Calculated properties

KSc3Te4 (R-3m) by r²SCAN -> total magnetic moment 0.00 μB per formula unit
W4MoSi (P4/nmm) by r²SCAN -> total magnetic moment per formula unit 0.00 μB
Ti3Al2 (R-3m) by r²SCAN -> total spin moment per formula unit 1.49 μB
Cs9Ni8O17 (cesium nickel oxide) (P-1) by r²SCAN (remark: the magnetic order is undecided) -> magnetic moment 5.00 μB per formula unit
rhombohedral perovskite lanthanum aluminum oxide by HSE -> net magnetic moment 0.00 μB/formula unit
wakefieldite (yttrium vanadate) by r²SCAN+D3 -> total magnetic moment 0.00 μB per formula unit
Mn9InGa2 (P-62m) by GGA-PBEsol (remark: doubtful; another spin order may be lower) -> total magnetic moment 4.15 μB/formula unit
defect-spinel aluminium sulphide by HSE06+D3 -> net moment 0.00 μB/formula unit